First-principles data

compound  space group  method  formation energy [eV/atom]
La2ZnIn  Fm-3m, No. 225  DFT-r2SCAN  -0.47